1. NiPS$_3$ (R$\bar{3}$): r²SCAN+rVV10 G-modulus 24.3 GPa, modulus of elasticity 60.6 GPa, transverse contraction ratio 0.25, crystallographic density D$_x$ 3.33 g/cm³, bulk modulus B 28.4 GPa, universal anisotropy index A^U 7.9